Calculated properties

formula	space group	theory	unit cell volume [Å³]	number of formula units Z
CoCr2O4	F-43m	DFT (PBE)	588.6	8